Simulation summary

Ni4Ti3Ge2Si2 (Immm); SevenNet-0 (machine-learned potential); volume of the conventional unit cell (22 atoms) 291.5 Å³
Al2SrP2 (R-3m); r2SCAN meta-GGA; volume of the conventional unit cell (hexagonal axes) 342.4 Å³; number of formula units Z 3
CoMnTi2 (P4/mmm); MACE-MPA-0 (machine-learned potential); unit cell volume (4 atoms) 52.00 Å³; volume per atom 13.00 Å³
CaPt2BP (I4mm); optB86b-vdW; unit cell volume 148.6 Å³; number of atoms in the cell 10
Ru5NbSi4 (P4/mmm); PET-OMat-S (machine-learned potential); unit-cell volume (10 atoms) 133.0 Å³
CaHoV2O6 (Pc); r2SCAN+U; volume of the unit cell 218.6 Å³; number of atoms in the cell 20
ThPoS (Pnma); r2SCAN+rVV10; conventional cell volume (Z = 4) 329.4 Å³
AgMo3 (Pm-3m); EAM (force field); volume of the conventional unit cell 70.12 Å³; number of formula units Z 1
SnPb5S6 (C2/m); DFT (PBEsol); volume of the unit cell 607.4 Å³; number of formula units Z 2
Rh2Co (Cm); r2SCAN meta-GGA; volume of the unit cell 156.5 Å³; number of formula units Z 4
TlBiF6 (R-3m); PET-MAD-S 1.6 (machine-learned potential); unit cell volume (hexagonal axes, 24 atoms) 423.1 Å³; volume per atom 17.63 Å³
PbB2Se4 (I422); DFT-LDA; cell volume V (14 atoms) 292.4 Å³
Mo2CaO4 (I4_1/amd); DFT (PBEsol); volume of the conventional unit cell (Z = 4) 317.8 Å³; volume per atom 11.35 Å³
ZnPtTi6 (Pm-3); r2SCAN meta-GGA; conventional cell volume (Z = 1) 127.9 Å³
ScSr2O3Cl (P4/nmm); DFT (PBEsol); cell volume V (Z = 2) 229.6 Å³
MnNd2O4 (Fmmm); MACE-MPA-0 (machine-learned potential) (remark: doubtful: it relaxed to a cell whose proportions differ from the given one's by over 8%); volume of the unit cell (Z = 4) 388.2 Å³; volume per atom 13.87 Å³
RuCoP (P4/nmm); r2SCAN+rVV10; cell volume (Z = 2) 75.18 Å³; volume per atom 12.53 Å³
fcc Pd; DFT (PBEsol); cell volume 58.10 Å³; number of atoms in the cell 4; volume per atom 14.53 Å³
BiCaBS4 (C2/m); DFT-LDA; unit cell volume 604.9 Å³; number of formula units Z 4; volume per atom 21.60 Å³
beta-KBH4; HSE06 hybrid DFT; cell volume V (12 atoms) 147.8 Å³
MnCdGe (P4/nmm); DFT (PBEsol); unit cell volume (Z = 2) 96.93 Å³; volume per atom 16.15 Å³
fct PtFe; DFT (PBE); conventional cell volume (Z = 1) 27.99 Å³
orthorhombic Al6Mn; r2SCAN meta-GGA; conventional cell volume (28 atoms) 425.0 Å³
GdTaO4 (P21/c); r2SCAN meta-GGA; volume of the conventional unit cell 305.5 Å³; number of formula units Z 4